First-principles data

Q: What does rVV10 give for orthorhombic ordered Al0.5In0.5OCl (space group #25) (remark: doubtful: the cell and its end members may not have kept one structure)?
A: The E_mix (ref. InOCl and AlOCl, both Pmmn) is 87.05 meV per atom.